r2SCAN predicts that the (10-1) surface of BiNiO(AsO4) in P-1 has a surface energy γ of 0.69 J m-2.
r2SCAN gives La2IrPd3As4 in P-4m2 a N(EF) including spin-orbit coupling of 0.36 per eV per atom.
r2SCAN predicts that Ba2Ag2CoO2Se2 in I4/mmm has a mean Bader charge on silver atoms of 0.25 e, a mean Bader charge on barium atoms of 1.47 e, a mean Bader charge on cobalt atoms of 1.18 e, a mean Bader charge on oxygen atoms of -1.35 e and a mean Bader charge on selenium atoms of -0.96 e.
r2SCAN with HSE06 band edges predicts that a Sn antisite on the Be site in chalcopyrite BeSnP2 (in the growth that favours it most) (remark: further charges may be stable) has a formation energy (charge +2, Fermi level at VBM) of -0.55 eV, a formation energy (charge +1, Fermi level at VBM) of 0.95 eV and a formation energy (charge 0, Fermi level at VBM) of 2.56 eV.
r2SCAN + spin-orbit coupling predicts that electron carriers in Ba2BiAlO6 in Fm-3m (remark: The undoped crystal's own electrons and holes change the coefficient by 10 μV/K or more up to 10¹⁸ per cm³ at 600 K and up to 10¹⁹ at 900 K, and the second set's often at heavier doping and lower temperature too. Those values hang on the gap, and on giving electrons and holes the same relaxation time. r2SCAN usually makes a gap too narrow. HSE06 gives these bands a gap of 1.24 eV) has a thermoelectric power (TEP) at 900 K with doping of 1e+18 per cubic centimetre of -126 μV K⁻¹, a thermoelectric power (TEP) at 900 K with doping of 1e+19 per cubic centimetre of -134 μV K⁻¹ and a thermoelectric power (TEP) at 900 K with doping of 1e+20 per cubic centimetre of -81 μV K⁻¹.
r2SCAN+U predicts that MnTaO4 in C2/m (at 300 K) has a κL,a of 4.8 W/(m K), a lattice thermal conductivity along the b axis of 9.9 W/(m K) and a κ_lat (c axis) of 7.4 W/(m K).
G0W0@r2SCAN predicts that Ti3SnO8 in Cmmm has a calculated Eg (G0W0) of 3.46 eV.
r2SCAN gives HfNi2Si2 in I4/mmm (remark: without LO-TO splitting) a highest Γ-point phonon frequency of 514 cm⁻¹.